First-principles data

r²SCAN run on Nb₅W₂ in I4/mmm finished: elastic tensor component C11 = 320 GPa, elastic tensor component C12 = 160 GPa, elastic tensor component C13 = 152 GPa, elastic tensor component C33 = 298 GPa, elastic tensor component C44 = 33.0 GPa, elastic tensor component C66 = 44.6 GPa
r²SCAN run on GaAl₃As₄ in I4̄2m finished: r2SCAN phonon thermal conductivity in the a direction at 300 K from Boltzmann transport theory = 47.85 W/(m K), r2SCAN lattice thermal conductivity κ_L in the b direction at 300 K from the phonon Boltzmann equation = 47.85 W/(m K), c-axis lattice thermal conductivity at 300 K from the Boltzmann transport equation with r2SCAN = 46.19 W/(m K), phonon MFP at 50% of cumulative κ_L at 300 K from the Boltzmann transport equation with r2SCAN = 362.2 nm, average lattice thermal conductivity κ_L at 300 K without isotope scattering (Boltzmann transport equation, r2SCAN) = 48.00 W/(m K), Γ_4ph/Γ_total of heat-carrying phonons at 300 K (r2SCAN, BTE) = 10.0 %
r²SCAN shifted to the HSE06 gap + spin-orbit coupling run on TlHgIrCl₆ in P312 finished: RI at 589 nm (polarization ⊥ c) = 2.17, refractive index for 589 nm light polarised parallel to the c-axis = 2.08
r²SCAN+rVV10 run on BiCuO₂ in P2₁/m finished: enthalpy of formation = -1.0 eV per atom
r²SCAN+rVV10 run on (ZnO)₀.₆₉₈(GeO₂)₀.₂₆(In₂O₃)₀.₀₄₂ glass (remark: a learned potential made the glass) finished: mass per unit volume = 5.255 g/cc, Young's modulus (Y) = 80.4 GPa, average coordination number of the cations = 4.36, avg. bond length = 1.957 angstrom, formation energy = -1.65 eV per atom
r²SCAN run on LaAu2Zn6 in P4/mmm finished: La 5d partial density of states at the Fermi level per eV per La atom = 0.79, La 4f partial density of states at the Fermi level per eV per La atom = 0.11, Au 5d partial density of states at the Fermi level per eV per Au atom = 0.064, Zn 3d partial density of states at the Fermi level per eV per Zn atom = 0.005
r²SCAN+rVV10 shifted to the HSE06 gap run on C₁₃H₁₃AgN₄O₃S in P1̄ finished: n(589 nm) at 38° from the a axis = 1.61, principal refractive index at 589 nm (31° from b) = 1.88, n(589 nm) at 54° from the a axis = 2.32
r²SCAN+rVV10 with HSE06 band edges run on 3R-MoSeS in R3m, interstitial H, in the growth that favours it most finished: defect formation energy at the valence band maximum (q = +1) = 1.19 eV, defect formation energy at the valence band maximum (q = 0) = 2.12 eV, defect formation energy at the valence band maximum (q = -1) = 3.41 eV
the Bethe-Salpeter equation (on r²SCAN's bands) run on H2O in C2221 finished: S_1 exciton binding energy (BSE) = 1.590 eV, singlet–triplet exchange splitting of the lowest exciton = 188.4 meV, oscillator strength of the first bright exciton along its strongest polarization direction = 0.6 per nm³, total oscillator strength f_tot of the first bright exciton = 0.19 per nm³, energy difference ΔE between the first non-dark singlet state and the lowest singlet state = 0.000 meV, energy separation from S_1 to the first bright excitonic state = 0.000 meV
HSE run on PtNiGe in P4/nmm finished: mean density of states in a window of roughly ±0.2 eV centred on E_F = 0.103 states/eV per atom
r²SCAN+rVV10 run on Ba₃CeMgS₆ in R3̄c finished: Bader partial charge averaged over Ba sites = 1.49 e, Bader partial charge averaged over Ce sites = 1.93 e, Bader partial charge averaged over Mg sites = 1.69 e, Bader partial charge averaged over S sites = -1.35 e
r²SCAN run on BiAuO₂ in C2/m finished: enthalpy of formation = -0.8 eV per atom